r2SCAN run on V3CS3 (P21/m) finished: largest on-site spin moment (sphere-integrated) = 0.99 μB
r2SCAN+rVV10 run on BrMnSbSe2 (Pnma) finished: largest on-site spin moment (sphere-integrated) = 4.37 μB, energy of the lowest competing magnetic order relative to the lowest altermagnetic order = -4.6 meV per magnetic atom
r2SCAN run on Na2MnN2 (Ibam) finished: largest on-site spin moment (sphere-integrated) = 1.70 μB
r2SCAN run on MgCrRh6 (P4/mmm) finished: largest on-site spin moment (sphere-integrated) = 2.57 μB